When La11Ni4Ag9 (space group Cmmm) is calculated with r²SCAN, the electrons per atom (filled shells, Ag 4d) is 9.7 and the band centre from the Fermi level (filled shells, Ag 4d) is -5.01 eV.
We ran r2SCAN+U on the (10-1) surface of Ca2CrTaO6 (space group P21/c) (ending in 2 O over O, from the bulk band edges) and found that its surface ionization energy is 5.5 eV.